formula & space group & theory & remark & formation energy [eV/atom] & observed \\
\hline
cubic Fe$_{3}$Ir intermetallic & Fm$\bar{3}$m & r2SCAN meta-GGA & - & -0.16 & - \\
AgBiF4 & I41/amd & r2SCAN meta-GGA & - & -2.12 & - \\
orthorhombic lanthanum tin nitride (La$_{3}$SnN) & Imm2 & DFT-LDA & doubtful: it includes the strain energy of another functional's geometry & -0.94 & - \\
monoclinic Pb1 Se1 Sr4 Te4 & Cm & rev-vdW-DF2 & doubtful: it includes the strain energy of another functional's geometry & -1.56 & - \\
RbNbS3 & Amm2 & HSE06 hybrid DFT & doubtful: it includes the strain energy of another functional's geometry & -1.07 & - \\
cubic sodium potassium zirconium selenide (NaK$_{3}$ZrSe$_{4}$) & P$\bar{4}$3m & WC & - & -1.11 & - \\
tetragonal manganese iron boride (Mn$_{2}$FeB$_{2}$) & P4/mbm & r2SCAN meta-GGA & - & -0.34 & - \\
Y5In & Amm2 & r2SCAN meta-GGA & - & -0.15 & - \\
Mg2Hg3Te5 & I-4m2 & SevenNet-l3i5 (machine-learned potential) & - & -0.45 & - \\
Hf5TiZn4 & P4/mmm & r2SCAN meta-GGA & - & -0.18 & - \\
orthorhombic TaTi$_{2}$Mo$_{9}$ intermetallic & Immm & PET-OMat-S (machine-learned potential) & - & -0.13 & - \\
TlFe(SO4)2 & R-3 & r2SCAN+U & - & -1.59 & - \\
trigonal NiTi intermetallic & P31m & MACE-MPA-0 (machine-learned potential) & - & -0.37 & NiTi (phase not stated): formation enthalpy -15.9 kcal/mol (298 K) \\
orthorhombic ruthenium nitride (RuN$_{2}$) & Pnnm & r2SCAN meta-GGA & - & 0.26 & - \\
eta-Cu$_{2}$In & - & vdW-DF-C09 & doubtful: it includes the strain energy of another functional's geometry & 0.10 & formation enthalpy -24 kJ/mol (η) \\
monoclinic Ga1 Na1 S1 Se2 & Cm & WC & - & -0.51 & - \\
hexagonal cesium cadmium phosphide (CsCdP) & P6$_{3}$/mmc & r2SCAN meta-GGA & - & -0.46 & - \\
orthorhombic Zr$_{6}$TaRh$_{5}$ intermetallic & Immm & r2SCAN meta-GGA & - & -0.65 & - \\
cubic Am1 Cr1 Nb1 O6 Sr1 & F$\bar{4}$3m & r2SCAN+U & - & -3.05 & - \\
brucite Mg(OH)2 & P-3m1 & rev-vdW-DF2 & - & -1.82 & formation enthalpy -924.5 kJ/mol (brucite, 298 K, calorimetry) \\
hexagonal C2 Ga1 Ge1 W4 & P$\bar{6}$m2 & PET-OMat-S (machine-learned potential) & - & 0.10 & - \\
Pb5Te2I6 & C2/m & SCAN & doubtful: it includes the strain energy of another functional's geometry & -0.67 & - \\
cubic NbMn$_{4}$Zn intermetallic & F$\bar{4}$3m & r2SCAN meta-GGA & - & 0.07 & - \\
monoclinic Be1 Ge2 Sb2 & C2/m & r2SCAN meta-GGA & - & 0.02 & - \\